1. PbSn in Pm-3m: DFT-LDA unit cell volume 56.49 Å³, number of formula units Z 1
2. CNNbTa in P31m, #157: PET-OMAD-S (machine-learned potential) conventional cell volume (Z = 3) 131.5 Å³
3. PRhS in P2$_1$3, #198: MACE-MPA-0+D3(BJ) (machine-learned potential) conventional cell volume 183.8 Å³, number of atoms in the cell 12, volume per atom 15.32 Å³
4. O$_4$OsZn in Cmmm, #65: DFT (r2SCAN) unit cell volume (Z = 2) 129.1 Å³
5. Y2IrGa3 in P63/mmc: MACE-MPA-0 (machine-learned potential) unit cell volume 223.6 Å³, number of formula units Z 2
6. Sr2PdAl in R3m: PET-OMat-S (machine-learned potential) volume of the unit cell (hexagonal axes, Z = 3) 417.7 Å³
7. S$_5$Si$_2$Sn in P4$_1$2$_1$2, #92: r2SCAN+rVV10 cell volume V (64 atoms) 1493 Å³, volume per atom 23.33 Å³
8. Cr3Si-type Nb$_3$Pt: DFT-LDA unit cell volume (8 atoms) 134.6 Å³, volume per atom 16.83 Å³
9. HfNbMoN3 in P312: PET-OMat-S (machine-learned potential) volume of the unit cell 133.0 Å³, number of atoms in the cell 12, volume per atom 11.08 Å³
10. HgZnSi2P4 in I-4: DFT (r2SCAN) unit-cell volume 320.0 Å³, number of formula units Z 2
11. Ba$_2$MoO$_6$Sc in P4$_2$/mnm, #136: r2SCAN+U unit cell volume 275.4 Å³, number of formula units Z 2, volume per atom 13.77 Å³
12. CaLa$_3$ in P-6m2, #187: AM05 conventional cell volume (Z = 1) 146.0 Å³
13. Ba$_4$BrSbTe$_2$ in I4/mmm, #139: PET-OMAD-S+D3(BJ) (machine-learned potential) unit-cell volume (16 atoms) 631.5 Å³
14. K$_3$MnS$_4$ in Fmm2, #42: DFT (PBE) unit-cell volume (32 atoms) 917.8 Å³, volume per atom 28.68 Å³
15. Be$_4$Te$_5$Zn in I-4m2, #119: DFT (r2SCAN) cell volume V (Z = 2) 476.6 Å³
16. As$_2$In$_5$P$_2$Sb in I-4m2, #119: DFT (PBEsol) unit cell volume 564.1 Å³, number of formula units Z 2, volume per atom 28.21 Å³
17. BiInS$_2$ in P-6m2, #187: AM05 unit cell volume 113.5 Å³, number of formula units Z 1, volume per atom 28.37 Å³
18. Cd$_4$Cu$_2$La$_3$ in C2/m, #12: HSE12 cell volume 457.0 Å³, number of atoms in the cell 18
19. Ba$_2$Cs$_2$O$_6$Pu in C2/m, #12: r2SCAN+U volume of the conventional unit cell 514.4 Å³, number of formula units Z 2
20. ordered In$_{0.5}$Al$_{0.5}$P in P3m1, #156: LAK cell volume V (4 atoms) 94.52 Å³, volume per atom 23.63 Å³
21. Be$_2$CoCr in Fm-3m, #225: DFT (PBEsol) conventional cell volume (Z = 4) 148.2 Å³
22. K2Sn2S5 in C2/c: r2SCAN+rVV10 cell volume V (Z = 4) 939.6 Å³
23. InGa5P3As3 in P31m: DFT (r2SCAN) volume of the unit cell 267.9 Å³, number of formula units Z 1
24. Ta3C in C2/m: DFT (r2SCAN) unit cell volume (160 atoms) 2387 Å³
25. NiRh$_4$ in I4/m, #87: DFT (r2SCAN) cell volume (10 atoms) 131.8 Å³
26. Hf$_5$IrOs$_4$ in P4/mmm, #123: DFT (PBE) cell volume V 173.9 Å³, number of formula units Z 1
27. C$_{10}$Si$_8$SnTa in R3m, #160: GFN1-xTB (tight binding) cell volume V (hexagonal axes) 703.6 Å³, number of formula units Z 3, volume per atom 11.73 Å³
28. AgNi in R-3m, #166: SevenNet-l3i5 (machine-learned potential) unit cell volume (hexagonal axes) 88.11 Å³, number of formula units Z 3, volume per atom 14.69 Å³
29. Fe$_6$GeSe$_4$Te$_4$ in C222, #21: DFT (r2SCAN) conventional cell volume (30 atoms) 774.9 Å³
30. BaCa$_2$Sr$_3$ in Cmcm, #63: DFT (r2SCAN) unit cell volume 1278 Å³, number of atoms in the cell 24
31. CaLi$_4$P$_2$ in R-3m, #166: DFT (r2SCAN) cell volume V (hexagonal axes, 21 atoms) 348.0 Å³
32. Al$_7$CsGeSr in P4mm, #99: DFT (PBE) cell volume (10 atoms) 235.7 Å³